DFT results

GeSn2SiO8 (C2/m); MACE-MPA-0 (machine-learned potential); volume of the unit cell (24 atoms): 255.5 Å³
Na$_{2}$CoTiO$_{4}$ (P2/c); DFT (r2SCAN); volume of the unit cell (16 atoms): 168.2 Å³
YRh$_{2}$Bi$_{2}$ (Pmmn); DFT (r2SCAN); volume of the unit cell (Z = 2): 224.6 Å³
HfTaB$_{2}$ (P4/mmm); PET-OMAD-S (machine-learned potential); volume of the unit cell (4 atoms): 50.92 Å³; volume per atom: 12.73 Å³
Mg$_{3}$ZnSe$_{2}$S$_{2}$ (Cmmm); DFT (PBEsol); volume of the unit cell: 295.7 Å³; number of formula units Z: 2
Mg$_{3}$Zn$_{3}$Se$_{2}$Te$_{4}$ (P3m1); MACE-MPA-0 (machine-learned potential); volume of the unit cell (12 atoms): 357.1 Å³; volume per atom: 29.76 Å³
LaCuCdAs$_{2}$ (P3m1); DFT (r2SCAN); volume of the unit cell: 116.4 Å³; number of formula units Z: 1; volume per atom: 23.28 Å³
Cs$_{2}$Pd$_{3}$(P$_{2}$O$_{7}$)$_{2}$ (Cmc2$_{1}$); DFT (r2SCAN); volume of the unit cell: 1574 Å³; number of atoms in the cell: 92